ordered Mg₀.₂₅Hg₀.₅Cd₀.₂₅S (I4̄2m), (102) facet, MgHg₂CdS₄ termination above MgHg₂CdS₄, from the bulk band edges; DFT-HSE06; surface electron affinity 4.75 eV
Cs₂PbSbH (P2₁/m), (010) facet, 11.6 Å film; PBEsol+D3(BJ); surface electron affinity 2.20 eV
C₂₈H₂₈CuN₁₄ (P1̄), (111) facet, H termination above N (out of C₂HN₂), C, H (out of CH), C, HN₂, C (out of CH), CHN, H, H, H, C₂HN (out of C₂HN₂), CH, CH₃ and C₂H₂, from the bulk band edges; DFT-HSE06; surface electron affinity 2.76 eV
Nd3Si2S8Br (C2/c), (110) surface, ending in half a plane of Br over Nd, from the bulk band edges; DFT-r2SCAN (remark: 4f levels left out); surface electron affinity 3.42 eV
K3NbS4 (Pnma), (011) surface, ending in S over S, from the bulk band edges; DFT-HSE06; surface electron affinity 2.99 eV
Ba₄IrO₆ (R3̄c), (101̄1) facet, O termination above 2 Ba, from the bulk band edges; DFT-r2SCAN; surface electron affinity 1.46 eV
ordered Ga₀.₂₅Al₀.₇₅P₀.₅Sb₀.₅ (Cm), (010) facet, 4.1 Å film; r²SCAN+D3(BJ); surface electron affinity 3.68 eV
Cs₃Au₂Br (P4/mmm), (101) facet, 8.0 Å film; WC; surface electron affinity 1.75 eV
InPbClI₂ (Cmcm), two-dimensional crystal, 3 layers; SOGGA; surface electron affinity 3.28 eV
Ag₃Co(CN)₆ (P3̄1m), (101̄0) facet, a half-occupied layer of Ag termination above 2 N, from the bulk band edges; DFT-r2SCAN; surface electron affinity 3.21 eV
Ba₄WN₄Cl₂ (P2₁/m), (100) facet, Ba termination above N, from the bulk band edges; r²SCAN+rVV10; surface electron affinity 0.47 eV
half-Heusler TiPtSn, (100) facet, TiSn termination above Pt, from the bulk band edges; DFT-r2SCAN; surface electron affinity 3.56 eV